Simulation summary

Formula & Symmetry & System & expt. & Functional & Result \\
\hline
Cu$_{3}$Y$_{3}$Sb$_{4}$ & I$\bar{4}$3d & - & - & self-consistent phonons (a learned potential corrected by r2SCAN, on DFT's structure as the potential relaxed it when warm) & temperature from which it is stable by SCPH in a potential corrected to r2SCAN 0.0 K; static frequency of the softest mode that doubles the cell at 600 K by SCPH in a potential corrected to r2SCAN 53 cm⁻¹; static frequency of the lowest optical mode at Γ at 600 K by SCPH in a potential corrected to r2SCAN 72 cm⁻¹; lowest static frequency in the superlattice at 600 K by SCPH in a potential corrected to r2SCAN 41 cm⁻¹; vibrational entropy at 600 K by SCPH in a potential corrected to r2SCAN 552 J/(mol K); vibrational free energy at 600 K by SCPH in a potential corrected to r2SCAN -186.4 meV per atom \\
HfTiH3 & Cmme & element: H & - & PET-OMat, harmonic (on a structure that the potential relaxed and DFT didn't) & ratio of the lowest phonon gap's upper edge to its lower (1 if there is no gap) by a learned potential 4.02; zero-point energy by a learned potential 149.5 meV per atom; vibrational entropy at 298 K by a learned potential 73.0 J/(mol K); harmonic heat capacity at 298 K by a learned potential 54.5 J/(mol K); mean frequency of H's vibrations by a learned potential 1232 cm⁻¹; root-mean-square displacement of H along one axis at 298 K by a learned potential 0.135 Å \\
SnNb$_{4}$HfC$_{4}$ & R3m & - & - & PBEsol, quasi-harmonic to first order, at constant pressure & heat capacity at constant pressure at 300 K by PBEsol 196 J/(mol K) \\
aurostibite (AuSb$_{2}$) & - & - & heat capacity = 18.5 cal/(mol K) (298 K), standard entropy = 119.3 J/(mol K) (298 K) & DFT (PBEsol) & lowest optical phonon at the zone centre (negative if imaginary) 39.93 cm⁻¹; mean linear thermal expansion coefficient at 300 K 9.459 10⁻⁶/K; mean Grüneisen parameter at 300 K 1.502; heat capacity at constant pressure at 300 K 74.70 J/(mol K); entropy at 298.15 K 134.22 J/(mol K) \\